Calculated properties

[r²SCAN+rVV10] a-Si0.54C0.46 (mass density 2.253 g cm⁻³) (remark: a learned potential made the glass): Cahill-Pohl minimum thermal conductivity at 300 K = 1.3 W/(m·K), high-T Cahill-Watson-Pohl minimum thermal conductivity = 1.8 W/(m·K), vL = 8.65 km s⁻¹, vT = 5.55 km s⁻¹
[r²SCAN+rVV10 shifted to the HSE06 gap] Cs2SrCl4 (space group Pbam): na(589 nm) = 1.62, index of refraction for b-polarized light (589 nm) = 1.61, refractive index nc at 589 nm = 1.62
[r²SCAN] BaAg2In3 (space group C2/m): mean net atomic charge of Ba from Bader analysis = 1.27 e, mean net atomic charge of Ag from Bader analysis = -0.60 e, mean net atomic charge of In from Bader analysis = -0.03 e
[PBEsol] TaWCo6 (space group P4/mmm): cell volume per atom = 11.4 Å³/atom
[r²SCAN+rVV10] a-Si0.63La0.37OxNy (N/(N+O) = 0.3) (remark: a learned potential made the glass; this method failed its lab check; its conductivities tend to be low): vibrational thermal conductivity at 100 K in the Allen–Feldman model = 0.344 W/(m·K), vibrational thermal conductivity at 150 K in the Allen–Feldman model = 0.468 W/(m·K), vibrational thermal conductivity at 200 K in the Allen–Feldman model = 0.558 W/(m·K), vibrational thermal conductivity at 250 K in the Allen–Feldman model = 0.623 W/(m·K), vibrational thermal conductivity at 400 K in the Allen–Feldman model = 0.738 W/(m·K), vibrational thermal conductivity at 500 K in the Allen–Feldman model = 0.778 W/(m·K)
[r²SCAN+rVV10] Si7C (1 0 0) surface (space group I-42m), slab thickness = 10.3 Å: surface electron affinity χ = 4.68 eV
[PBEsol] Cd2Zn4S2TeSe3 (space group C2) (remark: without LO-TO splitting): ω_max(Γ) = 287 cm-1
[v2-sregTM] Cu3SbTe4 (space group Pmm2), Aem2-ordered: mean density of states in a window of roughly ±0.4 eV centred on EF = 0.467 states/eV per atom
[r²SCAN+D3(BJ)] Ta2GaSe2 (space group R-3m), +1.5% biaxial strain in the (0001) plane, other dimensions held: avg. NN distance rNN = 2.594 Å, d_min(Se–first shell) = 2.550 Å, longest Se bond length in the first coordination shell = 2.550 Å
[r²SCAN] Sr6HfO8 (space group Fm-3m): arithmetic mean of the Voigt and Reuss shear moduli = 59.56 GPa, Hill-averaged Young's modulus = 147.6 GPa, elastic stiffness coefficient c11 = 179.3 GPa, elastic stiffness coefficient c12 = 51.92 GPa, elastic stiffness coefficient c44 = 56.96 GPa, VRH Poisson's ratio = 0.239
[r²SCAN+U+rVV10 and HSE06] CoSeO4·5H2O (space group P-1): highest polar LO phonon frequency = 3668 cm-1
[r²SCAN+rVV10] SiTe2(01-11)/PbSe(100) stack, lattice match 2: shortest nearest-neighbor distance across the interface = 3.49 Å, interface dipole = -0.460 eV